Calculations on HfI2Cl [Ama2] with r2SCAN+D3(BJ) yield a unit cell volume (Z = 4) of 560.5 Å³. With PET-OMAD-S (machine-learned potential), we obtain for Mg2Cl3Br [P-6m2] a unit cell volume of 158.5 Å³, a number of atoms in the cell of 6 and a volume per atom of 26.42 Å³. With DFT-HSE06, we obtain for TiW2Pt [Ama2] a unit cell volume of 249.0 Å³ and a number of atoms in the cell of 16. With SevenNet-0 (machine-learned potential), we obtain for MnP [P63/mmc] a unit cell volume of 53.19 Å³, a number of atoms in the cell of 4 and a volume per atom of 13.30 Å³. With MACE-MPA-0 (machine-learned potential), we obtain for La2AgPbSi2 [Imm2] a unit cell volume (Z = 2) of 305.5 Å³. Calculations on Cd2ZnSe3 [Cmc21] with DFT-HSE06 yield a unit cell volume of 646.4 Å³, a number of atoms in the cell of 24 and a volume per atom of 26.94 Å³. Calculations on Pd5HgSe [P4/mmm] with DFT-PBE yield a unit cell volume (7 atoms) of 118.9 Å³. With DFT-r2SCAN, we obtain for Ta63WN64 [Fmmm] a unit cell volume of 5499 Å³ and a number of formula units Z of 4. With DFT-r2SCAN, we obtain for Ag8TeF6 [R-3] a unit cell volume (hexagonal axes, 45 atoms) of 716.6 Å³. With DFT-r2SCAN, we obtain for Mo2RuB2 [Pnnm] a unit cell volume (20 atoms) of 220.4 Å³. Calculations on Zn3Sn2O7 [Cmc21] with DFT-r2SCAN yield a unit cell volume (48 atoms) of 531.4 Å³. Calculations on NaCeAu2P2 [P-3m1] with DFT-r2SCAN yield a unit cell volume of 126.7 Å³, a number of atoms in the cell of 6 and a volume per atom of 21.11 Å³. With r2SCAN+D3(BJ), we obtain for Hf2TiS4Se2 [C2/m] a unit cell volume of 399.4 Å³ and a number of formula units Z of 2. Calculations on VZrCN [R3m] with DFT-r2SCAN yield a unit cell volume (hexagonal axes, Z = 3) of 127.8 Å³ and a volume per atom of 10.65 Å³. Calculations on Y2PdInSn4 [P4/mmm] with PET-OMAD-S (machine-learned potential) yield a unit cell volume (8 atoms) of 182.8 Å³ and a volume per atom of 22.85 Å³. With DFT-PBEsol, we obtain for Fe5Ni7 [Cmmm] a unit cell volume (24 atoms) of 257.1 Å³. With DFT-r2SCAN, we obtain for LiNdS2 [I41/amd] a unit cell volume of 362.6 Å³ and a number of atoms in the cell of 16. Calculations on HfRu5 [F-43m] with DFT-PBE yield a unit cell volume of 371.9 Å³ and a number of formula units Z of 4. Calculations on ThZrNi2InBi [Fdd2] with DFT-r2SCAN yield a unit cell volume (Z = 8) of 1052 Å³. With r2SCAN+rVV10, we obtain for InTa2S4 [Imm2] a unit cell volume of 303.9 Å³ and a number of formula units Z of 2. Calculations on SnSiC4N8 [P-43m] with DFT-r2SCAN yield a unit cell volume of 338.3 Å³, a number of atoms in the cell of 14 and a volume per atom of 24.17 Å³. Calculations on K4Cd2PbSn [Amm2] with DFT-r2SCAN yield a unit cell volume of 606.3 Å³ and a number of atoms in the cell of 16. Calculations on SrCaPb2O6 [P4/mmm] with DFT-PBE yield a unit cell volume of 160.8 Å³ and a number of formula units Z of 1. Calculations on L12 FeNi3 [Pm-3m] with optB88-vdW yield a unit cell volume of 44.11 Å³, a number of formula units Z of 1 and a volume per atom of 11.03 Å³. Calculations on AuAlSi2 [Pm] with DFT-r2SCAN yield a unit cell volume (80 atoms) of 1520 Å³. Calculations on germanium monophosphide (GeP) [R-3m] with rev-vdW-DF2 yield a unit cell volume (hexagonal axes) of 261.0 Å³ and a number of formula units Z of 6. With DFT-HSE06, we obtain for RbCsI2S6 [Pm] a unit cell volume of 353.9 Å³ and a number of formula units Z of 1. Calculations on TaCuB4 [P6/mmm] with DFT-r2SCAN yield a unit cell volume (Z = 1) of 54.30 Å³. With r2SCAN+U, we obtain for PbV3O6(PO4) [Pna21] a unit cell volume of 890.4 Å³, a number of formula units Z of 4 and a volume per atom of 14.84 Å³. Calculations on BaSn3O4 [P-62c] with r2SCANh yield a unit cell volume (16 atoms) of 310.6 Å³. Calculations on beta-brass (CuZn) with r2SCAN+D4 yield a unit cell volume (Z = 1) of 24.54 Å³. Calculations on Rb3KCu2Sb2 [Pm] with PET-MAD-S 1.6+D3(BJ) (machine-learned potential) (remark: doubtful: it relaxed to a cell whose proportions differ from the given one's by over 8%) yield a unit cell volume of 270.4 Å³ and a number of formula units Z of 1.